Formula, Space group, Method, Result
Mg3Y3PdAgAl, P-6, DFT-r2SCAN, unit cell volume 206.7 Å³; number of formula units Z 1
YAsSe, Pnma, DFT-r2SCAN, unit-cell volume 269.4 Å³; number of formula units Z 4